Calculated properties

MnS (P63/mmc) by PBE (remark: not the ground state) → unit cell volume 52.53 Å³, number of atoms in the cell 4